Calculated properties

[PBEsol] hexagonal MoB2 (P63/mmc, #194): cell volume (Z = 2) = 56.34 Å³
[r²SCAN] monoclinic Al5In3PAs7 (Pm, #6): unit cell volume (16 atoms) = 391.6 Å³